Calculated properties

Within r2SCAN, Ga on In2AsP(001) is found to have an interface energy E_int of 0.28 J/m².
Within r2SCAN, the ZnS(110)–Nb₃Ga interface is found to have an interface energy E_int of 0.45 J/m².
Within r2SCAN, the β-Ga₂O₃(001)–ScSe interface is found to have an interface energy E_int of -3.16 J/m².
Within r2SCAN, SrSi on Si(110), with segregated Cl is found to have an interface energy E_int of -0.33 J/m².
Within r2SCAN, YZn3 on Si(110) is found to have an interface energy E_int of 0.68 J/m².
Within r2SCAN, the SiGe(100)–Ti₂AlC interface is found to have an interface energy E_int of 0.08 J/m².
Within r2SCAN, MoNi4 on AlSb(001) is found to have an interface energy E_int of 0.38 J/m².
Within r2SCAN, the InAs(110)–Cr interface is found to have an interface energy E_int of 1.50 J/m².
Within r2SCAN, Ti3Ga on 6H-SiC(000-1) is found to have an interface energy E_int of 0.32 J/m².
the InP(110)–Pt₅Ga₃ interface was studied in r2SCAN, where its interface energy E_int equals 0.44 J/m².
Within r2SCAN, the CdSe(0001)–ZrSi interface is found to have an interface energy E_int of -0.335 J/m².
the InAs(100)–Sc₃Si₅ interface was studied in r2SCAN, where its interface energy E_int equals 0.130 J/m².